Simulation summary

Compound; Symmetry; Functional; Result
SrPd₂P₂; I4/mmm; r2SCAN; "plasma energy (a) 4.4 eV; plasma energy (c) 5.9 eV"
L12 NbRu₃; -; r2SCAN; "plasma energy 8.1 eV; root mean square Fermi speed 0.61 ×10⁶ m/s; coupling weighted logarithmic mean phonon energy 17 meV; coupling weighted root mean square phonon energy 18 meV; lambda times mean square phonon energy 270 meV²; phonon energy below which half of lambda lies 17 meV"
ErCoSi₂; Cmcm; r2SCAN; "plasma energy (a) 5.2 eV; plasma energy (b) 2.8 eV; plasma energy (c) 6.0 eV"
ScPt₅Si; P4/mmm; PBEsol + SOC; "plasma energy (a) 4.3 eV; plasma energy (c) 3.2 eV"
Lu₃NiGa₅; P6̄2m; r2SCAN; "plasma energy 3.0 eV; root mean square Fermi speed 0.51 ×10⁶ m/s; coupling weighted logarithmic mean phonon energy 16 meV; coupling weighted root mean square phonon energy 18 meV; lambda times mean square phonon energy 71 meV²; phonon energy below which half of lambda lies 17 meV"
TaGa2Al; I-4m2; r2SCAN; "plasma energy (a) 2.3 eV; plasma energy (c) 1.9 eV"
Sc₃As₂Se; Immm; r2SCAN; "plasma energy (a) 4.1 eV; plasma energy (b) 4.3 eV; plasma energy (c) 4.0 eV"
ScGe₃; Cmcm; r2SCAN; "plasma energy 5.4 eV; root mean square Fermi speed 0.81 ×10⁶ m/s; states of both spins at Fermi level 0.31 per eV per atom; electron phonon coupling lambda 0.47; transport electron phonon coupling 0.54; phonon energy below which half of the transport coupling lies 16 meV"